Simulation summary

Compound & Space group & System & Theory & Remark & Result & experimental value \\
\hline
P2S7 & P-1, No. 2 & p-type carriers & r2SCAN + spin-orbit coupling & - & (S²σ/τ)_max at T = 300 K 7.9 ×10¹⁰ W/(m K² s); (S²σ/τ)_max at T = 600 K 13 ×10¹⁰ W/(m K² s) & - \\
BaMg3TiN4 & Cm, No. 8 & Ti on the Mg site, Wyckoff site 2a, x = 0.65, y = 0, z = 0.83 & r2SCAN with HSE06 band edges & - & unpaired-electron count n_unp at a net charge of +2 0.00; unpaired-electron count n_unp at a net charge of +1 1; unpaired-electron count n_unp at a net charge of 0 2 & - \\
Pb2InTe2Br & Immm, No. 71 & - & r2SCAN+rVV10 & - & net magnetic moment μ 0.0 μB per atom & - \\
Ni5Au3In4 & P3m1, No. 156 & - & PBEsol & - & average DOS within approximately ±0.4 eV of the Fermi level 0.607 states/eV per atom & - \\
HfSnO4 & Cmmm, No. 65 & - & PBE0 & - & net magnetic moment μ 0.0 μB per atom & - \\
YTi0.25Mn0.75O3 & Pnma & random alloy & HSE06 & - & calculated bandgap energy 1.8 eV & - \\
Be3SiO4 & C222 & - & AFQMC on cohesion (with the RPA's size correction) & - & E_coh (AFQMC) 5.93 eV per atom; relative correlation contribution to the cohesive energy 27 % & - \\
PuRu2 & P6_3/mmc, No. 194 & - & r2SCAN & doubtful & net magnetic moment μ 1.2 μB per atom & - \\
CuGa0.9Sc0.1O2 & R-3m, No. 166 & statistically disordered mixed crystal & r2SCAN & - & E_mix 10.1 meV atom⁻¹; Ω (regular solution model) 0.448 eV per shared site; mass per unit volume 6.11 g/cm^3; deviation from Vegard's law, (V − V_Vegard)/V_Vegard 0.0 % & - \\
BaC8 & P6/mmm, No. 191 & - & r2SCAN & - & Fermi-level DOS projected onto Ba 5d orbitals (per eV per Ba atom) 0.43; Fermi-level DOS projected onto C 2p orbitals (per eV per C atom) 0.15 & - \\
PtSn3Se4S4 & R-3m, No. 166 & - & r2SCAN+rVV10 & - & ΔH_f -0.5 eV per atom & - \\
ZnPdF6 & R-3 & - & r2SCAN+rVV10 & - & net magnetic moment μ 0.0 μB per atom & - \\
Ir6Zn3ZrAl2 & Immm, No. 71 & +0.75% (100) biaxial strain & r2SCAN & - & average DOS within approximately ±0.4 eV of the Fermi level 0.221 states/eV per atom; strain energy per atom 2.062 meV atom⁻¹; average in-plane stress (tensile positive) 3.015 GPa & - \\
K2EuP2S7 & C2 & - & r2SCAN+rVV10 & - & number of electrons in occupied 3p states per S atom 4.6; band center ε_3p − E_F of occupied S states -2.17 eV & - \\
Li2SnGeS4 & Cm, No. 8 & -1.5% (100) biaxial strain & PET-OMat-S (machine-learned potential) & - & atomic volume 22 Å3/atom & - \\
La2GeWO8 & I-4 & - & r2SCAN & - & ab-plane effective electron mass 2.0 mₑ & - \\
Cu2HfTe3 & C2/m, No. 12 & N replacing Te, Wyckoff site 4i, x = 0.08, y = 0, z = 0.82 & r2SCAN with HSE06 band edges & - & acceptor ionization energy (0/-1) 0.02 eV; trap depth E_c − E_t (0/-1) 0.53 eV & - \\
Ba2Ag3In2 & Cmcm, No. 63 & - & r2SCAN & - & bulk elastic modulus 40 GPa & - \\
InGa3As4 & I-42m, No. 121 & at a pressure of 1.5 GPa & DD-PBE0 & - & calculated bandgap energy 0.7 eV & In0.25Ga0.75As (alloy, F-43m): band gap 1.18 eV (film, strained on GaAs, optical measurement) \\
Ti3IrRhIn3 & P-6, No. 174 & neutral Ti vacancy, supercell of 24 atoms & TM & - & average DOS within approximately ±0.4 eV of the Fermi level 0.616 states/eV per atom & - \\
PtCr2O6 & Pnnm & - & r2SCAN+U & - & volume dependence of the magnetic moment, ∂ln m/∂ln V 0.60; modulus of hydrostatic compression 154 GPa & - \\
Li4Y3ThS8 & R-3m & - & r2SCAN & - & real permittivity ε′ at 633 nm 4.0; imaginary part of the dielectric constant at a wavelength of 633 nm 0.47 & - \\
Pd8In2Ge & Immm, No. 71 & - & r2SCAN & - & number of electrons in occupied 4s states per Ge atom 1.4; band center ε_4s − E_F of occupied Ge states -9.42 eV; number of electrons in occupied 4p states per Ge atom 2.6; band center ε_4p − E_F of occupied Ge states -4.15 eV & - \\
BaLaAuTe3 & Pnma, No. 62 & - & r2SCAN+rVV10 & - & energy above the convex hull 6 meV atom⁻¹; cohesive energy 4.49 eV per atom; mass per unit volume 7.22 g/cm^3; E_form (SOC) -1.515 eV per atom & - \\
Cu2AlGeTe4 & I-42m & - & r2SCAN+rVV10 & - & plasma energy 2.28 eV; root-mean-square Fermi velocity 4.16 ×10⁵ m/s; ρ_0 × λ 40.5 ×10⁻¹⁶ Ω m²; plasma frequency along the direction where it is lowest 1.00 eV; maximum plasma frequency 2.71 eV; figure of merit ρλ along the optimal transport axis 29.3 ×10⁻¹⁶ Ω m² & - \\
Sr2Ag(BO3)2 & C2/m & at 300 K & r2SCAN & - & median v_g of heat-carrying phonons along the direction of lowest κ 1.4 km/s; median lifetime of phonons carrying heat along the worst-conducting direction 3.4 ps & - \\
FeCuSi & Cmcm, No. 63 & - & GAM & doubtful: it includes the strain energy of another functional's geometry & ΔH_f -0.3 eV per atom & - \\
WTi & Cmm2, No. 35 & - & PBEsol & - & average DOS within approximately ±0.2 eV of the Fermi level 1.344 states/eV per atom & - \\
HfZr3Fe4 & P4/mmm, No. 123 & - & r2SCAN & - & net magnetic moment μ 0.0 μB per atom & - \\
ScRh2Sb2 & Pmmn & - & r2SCAN & - & EFG V_zz (Sc) -0.05 ×10²¹ V/m²; quadrupole asymmetry parameter for scandium 0.94; magnitude of the Sc quadrupole coupling constant 0.240 MHz; highest-frequency Sc NQR line 0.047 MHz & - \\
Ti5ZnAl4 & P4/mmm & - & r2SCAN & - & elastic constant C11 223 GPa; elastic constant C12 49.8 GPa; elastic constant C13 85.3 GPa; elastic constant C33 185 GPa; elastic constant C44 119 GPa; elastic constant C66 44.5 GPa & - \\
Tm2NiAs2 & P6_3/mmc, No. 194 & p-type carriers & HSE06 & - & S at carrier concentration 1e+18 cm⁻³ and T = 900 K -27 μV K⁻¹; S at carrier concentration 1e+19 cm⁻³ and T = 900 K -27 μV K⁻¹; S at carrier concentration 1e+20 cm⁻³ and T = 900 K -24 μV K⁻¹; S at carrier concentration 1e+21 cm⁻³ and T = 900 K 2 μV K⁻¹ & - \\